Simulation summary

* BaDy2CuO5 [Pnma]: r2SCAN+U (remark: 4f levels left out) ΔE_hull 0.0 meV atom⁻¹, crystallographic density Dx 8.20 g cm⁻³, total magnetic moment without the 4f contribution 0.00 μB per formula unit